DFT results

r2SCAN gives Sc₄As₃Te (Cmmm, #65) a tellurium electric field gradient (V_zz) of 1.54 ×10²¹ V/m² and an asymmetry parameter of the electric field gradient at Te of 0.72.

r2SCAN predicts that Ca₁₂MgAg₅ (Immm, #71) has a magnesium electric field gradient (V_zz) of 0.56 ×10²¹ V/m², an asymmetry parameter of the electric field gradient at Mg of 0.89, an abs(C_Q) for Mg of 2.68 MHz and a highest NQR transition frequency for Mg of 0.720 MHz.

r2SCAN+rVV10 gives C10H9NO6Zn (P-1) a nitrogen electric field gradient (V_zz) of 2.61 ×10²¹ V/m², an asymmetry parameter of the electric field gradient at N of 0.83, an abs(C_Q) for N of 1.29 MHz, a highest NQR transition frequency for N of 1.24 MHz, a zinc electric field gradient (V_zz) of -3.50 ×10²¹ V/m² and an asymmetry parameter of the electric field gradient at Zn of 0.94.

r2SCAN predicts that VRuPd (Cmc21) has a vanadium electric field gradient (V_zz) of 1.39 ×10²¹ V/m², an asymmetry parameter of the electric field gradient at V of 0.04, an abs(C_Q) for V of 1.75 MHz, a highest NQR transition frequency for V of 0.375 MHz, a ruthenium electric field gradient (V_zz) of -1.18 ×10²¹ V/m² and an asymmetry parameter of the electric field gradient at Ru of 0.04.

r2SCAN gives ScNb₂Mn₃ (P4/mmm, #123) a scandium electric field gradient (V_zz) of -4.23 ×10²¹ V/m², an asymmetry parameter of the electric field gradient at Sc of 0.00, an abs(C_Q) for Sc of 22.5 MHz, a highest NQR transition frequency for Sc of 4.82 MHz, a niobium electric field gradient (V_zz) of 4.07 ×10²¹ V/m² and an asymmetry parameter of the electric field gradient at Nb of 0.00.

r2SCAN predicts that Li₆Po₂Se (I4/mmm, #139) has a polonium electric field gradient (V_zz) of 10.3 ×10²¹ V/m², an asymmetry parameter of the electric field gradient at Po of 0.00, a selenium electric field gradient (V_zz) of -4.61 ×10²¹ V/m² and an asymmetry parameter of the electric field gradient at Se of 0.00.

r2SCAN predicts that AgCdO₂ (C2/m, #12) has a cadmium electric field gradient (V_zz) of -6.09 ×10²¹ V/m² and an asymmetry parameter of the electric field gradient at Cd of 0.42.

r2SCAN predicts that ordered Hf₀.₂Zr₀.₈ (Imma, #74) has a hafnium electric field gradient (V_zz) of 7.81 ×10²¹ V/m², an asymmetry parameter of the electric field gradient at Hf of 0.47, an abs(C_Q) for Hf of 637 MHz and a highest NQR transition frequency for Hf of 133 MHz.

r2SCAN predicts that BaAgSi (P213) has a silicon electric field gradient (V_zz) of -0.41 ×10²¹ V/m² and an asymmetry parameter of the electric field gradient at Si of 0.00.

r2SCAN gives PdPtCu₂ (Cmmm, #65) a palladium electric field gradient (V_zz) of 1.03 ×10²¹ V/m², an abs(C_Q) for Pd of 16.4 MHz, a highest NQR transition frequency for Pd of 4.71 MHz, a copper electric field gradient (V_zz) of -0.83 ×10²¹ V/m² and an asymmetry parameter of the electric field gradient at Cu of 0.39.

r2SCAN+rVV10 predicts that Fr₂Cu₂TiS₄ (P4₂/mcm, #132) has a francium electric field gradient (V_zz) of -18.5 ×10²¹ V/m², an asymmetry parameter of the electric field gradient at Fr of 0.34, a copper electric field gradient (V_zz) of 1.93 ×10²¹ V/m², an asymmetry parameter of the electric field gradient at Cu of 0.36, an abs(C_Q) for Cu of 10.3 MHz and a highest NQR transition frequency for Cu of 5.25 MHz.

r2SCAN gives ZrIn₂ (I4₁/amd, #141) a zirconium electric field gradient (V_zz) of -2.41 ×10²¹ V/m², an asymmetry parameter of the electric field gradient at Zr of 0.75, an abs(C_Q) for Zr of 10.2 MHz and a highest NQR transition frequency for Zr of 2.82 MHz.

r2SCAN+rVV10 predicts that ordered Mg₀.₅Hg₀.₅Br (R3̄m, #166) has a magnesium electric field gradient (V_zz) of 0.035 ×10²¹ V/m², an asymmetry parameter of the electric field gradient at Mg of 0.00, an abs(C_Q) for Mg of 0.167 MHz, a highest NQR transition frequency for Mg of 0.050 MHz, a bromine electric field gradient (V_zz) of -0.72 ×10²¹ V/m² and an asymmetry parameter of the electric field gradient at Br of 0.00.

r2SCAN+rVV10 gives NaBiZnCl₆ (P3̄1c, #163) a chlorine electric field gradient (V_zz) of -9.82 ×10²¹ V/m², an asymmetry parameter of the electric field gradient at Cl of 0.37, an abs(C_Q) for Cl of 19.4 MHz and a highest NQR transition frequency for Cl of 9.92 MHz.

r2SCAN+rVV10 gives Ba₂TiS₄ (Pnma, #62) a titanium electric field gradient (V_zz) of -1.72 ×10²¹ V/m², an asymmetry parameter of the electric field gradient at Ti of 0.12, an abs(C_Q) for Ti of 10.3 MHz and a highest NQR transition frequency for Ti of 2.20 MHz.

r2SCAN predicts that Sr₆RhGa₂ (P6̄2m, #189) has a rhodium electric field gradient (V_zz) of 3.98 ×10²¹ V/m², an asymmetry parameter of the electric field gradient at Rh of 0.00, a gallium electric field gradient (V_zz) of 8.89 ×10²¹ V/m², an asymmetry parameter of the electric field gradient at Ga of 0.00, an abs(C_Q) for Ga of 36.8 MHz and a highest NQR transition frequency for Ga of 18.4 MHz.

r2SCAN gives RaCrN₂ (Cmce, #64) a radium electric field gradient (V_zz) of -25.2 ×10²¹ V/m², an asymmetry parameter of the electric field gradient at Ra of 0.86, a chromium electric field gradient (V_zz) of 2.99 ×10²¹ V/m², an asymmetry parameter of the electric field gradient at Cr of 0.58, an abs(C_Q) for Cr of 10.8 MHz and a highest NQR transition frequency for Cr of 5.72 MHz.

r2SCAN gives Tl₂CdP₂O₇ (C2/c, #15) a thallium electric field gradient (V_zz) of -7.35 ×10²¹ V/m², an asymmetry parameter of the electric field gradient at Tl of 0.51, a cadmium electric field gradient (V_zz) of 5.91 ×10²¹ V/m², an asymmetry parameter of the electric field gradient at Cd of 0.49, a phosphorus electric field gradient (V_zz) of 6.13 ×10²¹ V/m² and an asymmetry parameter of the electric field gradient at P of 0.14.

r2SCAN predicts that Bi6O8S (R-3) has a bismuth electric field gradient (V_zz) of -60.8 ×10²¹ V/m², an asymmetry parameter of the electric field gradient at Bi of 0.31, an abs(C_Q) for Bi of 620 MHz, a highest NQR transition frequency for Bi of 103 MHz, a sulfur electric field gradient (V_zz) of -1.53 ×10²¹ V/m² and an asymmetry parameter of the electric field gradient at S of 0.00.

r2SCAN+U gives RbIn2UBr6 (R3) a rubidium electric field gradient (V_zz) of 1.95 ×10²¹ V/m², an asymmetry parameter of the electric field gradient at Rb of 0.00, an abs(C_Q) for Rb of 6.29 MHz and a highest NQR transition frequency for Rb of 3.14 MHz.

r2SCAN gives Pd₄CuGa (Cmmm, #65) a copper electric field gradient (V_zz) of -1.88 ×10²¹ V/m², an asymmetry parameter of the electric field gradient at Cu of 0.20, an abs(C_Q) for Cu of 9.98 MHz, a highest NQR transition frequency for Cu of 5.02 MHz, a gallium electric field gradient (V_zz) of -1.24 ×10²¹ V/m² and an asymmetry parameter of the electric field gradient at Ga of 0.07.

r2SCAN gives LaCu₄P₃ (P4/nmm, #129) a lanthanum electric field gradient (V_zz) of -0.23 ×10²¹ V/m², an asymmetry parameter of the electric field gradient at La of 0.00, an abs(C_Q) for La of 1.17 MHz, a highest NQR transition frequency for La of 0.251 MHz, a copper electric field gradient (V_zz) of -1.14 ×10²¹ V/m² and an asymmetry parameter of the electric field gradient at Cu of 0.88.

r2SCAN+rVV10 gives FrCeZnSe₃ (Cmcm, #63) a francium electric field gradient (V_zz) of 11.1 ×10²¹ V/m², an asymmetry parameter of the electric field gradient at Fr of 0.73, a zinc electric field gradient (V_zz) of -4.41 ×10²¹ V/m², an asymmetry parameter of the electric field gradient at Zn of 0.10, an abs(C_Q) for Zn of 13.0 MHz and a highest NQR transition frequency for Zn of 3.89 MHz.

r2SCAN gives LaMg2GaN (Cmcm) a nitrogen electric field gradient (V_zz) of 0.78 ×10²¹ V/m², an asymmetry parameter of the electric field gradient at N of 0.20, an abs(C_Q) for N of 0.385 MHz and a highest NQR transition frequency for N of 0.308 MHz.

r2SCAN+rVV10 gives NbWSeS₃ (Pm, #6) a niobium electric field gradient (V_zz) of -5.83 ×10²¹ V/m², an asymmetry parameter of the electric field gradient at Nb of 0.01, an abs(C_Q) for Nb of 45.1 MHz, a highest NQR transition frequency for Nb of 7.52 MHz, a tungsten electric field gradient (V_zz) of -16.7 ×10²¹ V/m² and an asymmetry parameter of the electric field gradient at W of 0.06.

r2SCAN gives Sc₃SbPO (P2₁/m, #11) an antimony electric field gradient (V_zz) of 8.27 ×10²¹ V/m², an asymmetry parameter of the electric field gradient at Sb of 0.42, an abs(C_Q) for Sb of 109 MHz, a highest NQR transition frequency for Sb of 31.6 MHz, a phosphorus electric field gradient (V_zz) of 0.84 ×10²¹ V/m² and an asymmetry parameter of the electric field gradient at P of 0.73.

r2SCAN gives Pt₅AgSi (P4/mmm, #123) a silver electric field gradient (V_zz) of 1.51 ×10²¹ V/m², an asymmetry parameter of the electric field gradient at Ag of 0.00 and an asymmetry parameter of the electric field gradient at Si of 0.00.

r2SCAN gives Ti₃GeN (Cmcm, #63) a germanium electric field gradient (V_zz) of 6.48 ×10²¹ V/m², an asymmetry parameter of the electric field gradient at Ge of 0.58, an abs(C_Q) for Ge of 30.7 MHz, a highest NQR transition frequency for Ge of 4.97 MHz, a nitrogen electric field gradient (V_zz) of 0.82 ×10²¹ V/m² and an asymmetry parameter of the electric field gradient at N of 0.78.

r2SCAN+rVV10 predicts that C₃₆H₁₆F₁₀O₂ (P1̄, #2) has an oxygen electric field gradient (V_zz) of -18.3 ×10²¹ V/m², an asymmetry parameter of the electric field gradient at O of 0.33, an abs(C_Q) for O of 11.4 MHz and a highest NQR transition frequency for O of 3.34 MHz.

r2SCAN predicts that TiTc4Al (Cmmm) has a titanium electric field gradient (V_zz) of -1.25 ×10²¹ V/m², an asymmetry parameter of the electric field gradient at Ti of 0.30, an abs(C_Q) for Ti of 7.48 MHz, a highest NQR transition frequency for Ti of 1.59 MHz, an aluminum electric field gradient (V_zz) of 0.55 ×10²¹ V/m² and an asymmetry parameter of the electric field gradient at Al of 0.12.

r2SCAN predicts that Zn4SeS3 (R3m) has a selenium electric field gradient (V_zz) of 4.33 ×10²¹ V/m² and an asymmetry parameter of the electric field gradient at Se of 0.00.

r2SCAN+rVV10 gives AgAu₂SiTe₄ (I4̄2m, #121) a silver electric field gradient (V_zz) of 4.92 ×10²¹ V/m², an asymmetry parameter of the electric field gradient at Ag of 0.00, a silicon electric field gradient (V_zz) of 0.11 ×10²¹ V/m², an asymmetry parameter of the electric field gradient at Si of 0.00, a tellurium electric field gradient (V_zz) of 34.2 ×10²¹ V/m² and an asymmetry parameter of the electric field gradient at Te of 0.50.